Q: What does M06-HF give for GaAl6BN8 in P-4m2 (+2% biaxial strain in the (001) plane, other dimensions held)?
A: The theoretical bandgap energy is 9.76 eV.

Task: estimate the M11 result for rubidium cadmium phosphide (RbCdP) in P-6m2 (cell parameters taken from CsCdP).
Answer: theoretical bandgap energy 4.36 eV

Task: estimate the DFT-PBEsol result for lutetium copper germanide (LuCuGe) in P63/mmc (cell parameters taken from LuCuSi).
Answer: theoretical bandgap energy 0.00 eV

Task: estimate the DFT-r2SCAN result for La2Pt3AuZn4 intermetallic in P-4m2.
Answer: theoretical bandgap energy 0.00 eV

Q: What does DFT-HSE06 give for Na2HoSbS4 in P2/m (remark: 4f levels left out)?
A: The theoretical bandgap energy is 2.09 eV.

Q: What does rVV10 give for VZr2Se5S in Cm?
A: The theoretical bandgap energy is 0.00 eV.

Q: What does optPBE-vdW give for a slab cut parallel to the (101) plane of iron nitride (Fe8N) (~8 Å thick, outermost Fe replaced by Mn)?
A: The theoretical bandgap energy is 0.00 eV.

Task: estimate the DFT-r2SCAN result for nickel zirconium telluride (Ni2ZrTe3) in C2/m.
Answer: theoretical bandgap energy 0.00 eV